Calculated properties

Task: estimate the r2SCAN result for tetragonal tantalum silicide (Ta₃Si₄) (I4/mmm).
Answer: volume of the unit cell 211.8 Å³, number of formula units Z 2 and volume per atom 15.13 Å³